Calculated properties

At the r2SCAN+rVV10 level, SbSeTh (P4/nmm, tetragonal) (remark: metallic, and in good metals electrons carry most of the heat) shows a κ_e at 300 K (Wiedemann–Franz, r2SCAN) of 36 W m-1 K-1, a bulk modulus divided by modulus of rigidity of 2.13, a longitudinal wave speed c_L of 3.96 km/s, a shear wave velocity of 2.13 km/s, a mean acoustic wave velocity of 2.38 km/s, a Debye characteristic temperature of 237 K and a minimum lattice contribution to the thermal conductivity of 0.51 W m-1 K-1. At the DFT-r2SCAN level, Al₃CuNi₂Y₃ (P6̄2m, hexagonal) (remark: metallic, and in good metals electrons carry most of the heat) shows a κ_e (Wiedemann–Franz, 300 K) of 25 W m-1 K-1, a bulk modulus divided by modulus of rigidity of 2.23, a longitudinal wave speed c_L of 5.35 km/s, a shear wave velocity of 2.84 km/s, a mean acoustic wave velocity of 3.17 km/s, a Debye characteristic temperature of 358 K and a minimum lattice contribution to the thermal conductivity of 0.88 W m-1 K-1. At the DFT-r2SCAN level, LaCuGa (C2/m) (remark: metallic, and in good metals electrons carry most of the heat) shows a κ_e (Wiedemann–Franz, 300 K) of 11 W m-1 K-1, a bulk modulus divided by modulus of rigidity of 2.20, a longitudinal wave speed c_L of 3.67 km/s, a shear wave velocity of 1.95 km/s, a mean acoustic wave velocity of 2.18 km/s, a Debye characteristic temperature of 234 K and a minimum lattice contribution to the thermal conductivity of 0.54 W m-1 K-1. According to DFT-r2SCAN, Cu₂Pd₃V (P4/mmm, tetragonal) (remark: metallic, and in good metals electrons carry most of the heat) has a PBEsol Wiedemann-Franz electronic thermal conductivity κ_el at 300 K of 41 W m-1 K-1, a bulk modulus divided by modulus of rigidity of 2.85, a longitudinal wave speed c_L of 4.98 km/s, a shear wave velocity of 2.43 km/s, a mean acoustic wave velocity of 2.73 km/s, a Debye characteristic temperature of 340 K and a minimum lattice contribution to the thermal conductivity of 0.96 W m-1 K-1. According to DFT-r2SCAN, gamma-N₃Nb₄ (T/K = 300) (remark: metallic, and in good metals electrons carry most of the heat; the lattice part leaves out scattering by electrons, so may be too high) has a κ_e (Wiedemann–Franz, 300 K) of 20 W m-1 K-1, a κ_L,a of 35 W m-1 K-1, a LTC along the b-axis of 35 W m-1 K-1 and a κ_L along c of 26 W m-1 K-1. At the DFT-r2SCAN level, TiCoAl2 (P4/mmm) (remark: metallic, and in good metals electrons carry most of the heat) shows a κ_e (Wiedemann–Franz, 300 K) of 49 W m-1 K-1, a bulk modulus divided by modulus of rigidity of 1.40, a longitudinal wave speed c_L of 7.18 km/s, a shear wave velocity of 4.34 km/s, a mean acoustic wave velocity of 4.80 km/s, a Debye characteristic temperature of 596 K and a minimum lattice contribution to the thermal conductivity of 1.5 W m-1 K-1. At the DFT-r2SCAN level, L12 LaPb₃ (remark: metallic, and in good metals electrons carry most of the heat) shows a κ_e (Wiedemann–Franz, 300 K) of 31 W m-1 K-1, a bulk modulus divided by modulus of rigidity of 2.94, a longitudinal wave speed c_L of 2.70 km/s, a shear wave velocity of 1.31 km/s, a mean acoustic wave velocity of 1.47 km/s, a Debye characteristic temperature of 140 K and a minimum lattice contribution to the thermal conductivity of 0.30 W m-1 K-1. According to DFT-r2SCAN, Ir3Si (I4/mcm) (at 300 K) (remark: metallic, and in good metals electrons carry most of the heat; the lattice part leaves out scattering by electrons, so may be too high) has a κ_e (Wiedemann–Franz, 300 K) of 9.3 W m-1 K-1, a phonon thermal conductivity (κ_ph) of 5.0 W m-1 K-1, a lattice thermal conductivity without isotope scattering of 5.0 W m-1 K-1, a polycrystalline lattice thermal conductivity (100 nm grain size) of 4.1 W m-1 K-1, a lattice contribution to the thermal diffusivity of 1.8 mm²/s, a volumetric heat capacity at constant volume of 2.79 MJ/(m³ K) and a heat-capacity-weighted anharmonic linewidth-to-frequency ratio in percent of 1.5. According to DFT-r2SCAN, HfTiPdCu (P4mm) (remark: metallic, and in good metals electrons carry most of the heat) has a κ_e (Wiedemann–Franz, 300 K) of 35 W m-1 K-1, a bulk modulus divided by modulus of rigidity of 2.25, a longitudinal wave speed c_L of 4.81 km/s, a shear wave velocity of 2.54 km/s, a mean acoustic wave velocity of 2.84 km/s, a Debye characteristic temperature of 335 K and a minimum lattice contribution to the thermal conductivity of 0.86 W m-1 K-1. At the DFT-r2SCAN level, Hf5Al2C3 (R-3m) (remark: metallic, and in good metals electrons carry most of the heat) shows a κ_e (Wiedemann–Franz, 300 K) of 38 W m-1 K-1, a bulk modulus divided by modulus of rigidity of 1.26, a longitudinal wave speed c_L of 5.56 km/s, a shear wave velocity of 3.46 km/s, a mean acoustic wave velocity of 3.81 km/s, a Debye characteristic temperature of 452 K and a minimum lattice contribution to the thermal conductivity of 1.1 W m-1 K-1. According to DFT-r2SCAN, BNi₃ (Pnma, orthorhombic) (remark: metallic, and in good metals electrons carry most of the heat) has a κ_e (Wiedemann–Franz, 300 K) of 43 W m-1 K-1, a bulk modulus divided by modulus of rigidity of 2.80, a longitudinal wave speed c_L of 6.61 km/s, a shear wave velocity of 3.25 km/s, a mean acoustic wave velocity of 3.65 km/s, a Debye characteristic temperature of 519 K and a minimum lattice contribution to the thermal conductivity of 1.7 W m-1 K-1. At the DFT-r2SCAN level, IrNiSi (F4̄3m, cubic) (remark: metallic, and in good metals electrons carry most of the heat) shows a κ_e (Wiedemann–Franz, 300 K) of 170 W m-1 K-1, a bulk modulus divided by modulus of rigidity of 2.66, a longitudinal wave speed c_L of 5.52 km/s, a shear wave velocity of 2.76 km/s, a mean acoustic wave velocity of 3.10 km/s, a Debye characteristic temperature of 388 K and a minimum lattice contribution to the thermal conductivity of 1.1 W m-1 K-1. At the DFT-r2SCAN level, Ba₂In₃Pt (Cm, monoclinic) (remark: metallic, and in good metals electrons carry most of the heat) shows a PBEsol Wiedemann-Franz electronic thermal conductivity κ_el at 300 K of 12 W m-1 K-1, a bulk modulus divided by modulus of rigidity of 2.41, a longitudinal wave speed c_L of 2.82 km/s, a shear wave velocity of 1.46 km/s, a mean acoustic wave velocity of 1.63 km/s, a Debye characteristic temperature of 155 K and a minimum lattice contribution to the thermal conductivity of 0.33 W m-1 K-1. At the DFT-r2SCAN level, LaMgAg2In2 (P-3m1) (remark: metallic, and in good metals electrons carry most of the heat) shows a κ_e (Wiedemann–Franz, 300 K) of 22 W m-1 K-1, a bulk modulus divided by modulus of rigidity of 2.65, a longitudinal wave speed c_L of 3.68 km/s, a shear wave velocity of 1.85 km/s, a mean acoustic wave velocity of 2.07 km/s, a Debye characteristic temperature of 214 K and a minimum lattice contribution to the thermal conductivity of 0.49 W m-1 K-1. At the DFT-r2SCAN level, ordered W₀.₃₇₅Mo₀.₆₂₅ (Cmmm, orthorhombic) (remark: metallic, and in good metals electrons carry most of the heat) shows a κ_e (Wiedemann–Franz, 300 K) of 120 W m-1 K-1, a bulk modulus divided by modulus of rigidity of 2.07, a longitudinal wave speed c_L of 5.93 km/s, a shear wave velocity of 3.22 km/s, a mean acoustic wave velocity of 3.59 km/s, a Debye characteristic temperature of 426 K and a minimum lattice contribution to the thermal conductivity of 1.1 W m-1 K-1. According to DFT-r2SCAN, NiSbSe (Pmn2₁, orthorhombic) (remark: metallic, and in good metals electrons carry most of the heat) has a κ_e (Wiedemann–Franz, 300 K) of 30 W m-1 K-1, a bulk modulus divided by modulus of rigidity of 2.07, a longitudinal wave speed c_L of 4.53 km/s, a shear wave velocity of 2.46 km/s, a mean acoustic wave velocity of 2.74 km/s, a Debye characteristic temperature of 303 K and a minimum lattice contribution to the thermal conductivity of 0.72 W m-1 K-1.